Simulation summary

crystal, symmetry, method, result
BaIrGa6, #123, r2SCAN, hull distance 26 meV/atom; crystal binding energy relative to isolated atoms 3.75 eV atom⁻¹; electronic DOS g(EF) 0.35 per eV per atom; bare electronic specific heat coefficient γ 6.64 mJ/(mol K²); ρ 7.77 g cm⁻³; formation enthalpy with spin-orbit coupling -0.475 eV atom⁻¹
LaRh5As2, #71, r2SCAN, hull distance 11 meV/atom; crystal binding energy relative to isolated atoms 5.32 eV atom⁻¹; electronic DOS g(EF) 0.56 per eV per atom; bare electronic specific heat coefficient γ 10.56 mJ/(mol K²); ρ 9.97 g cm⁻³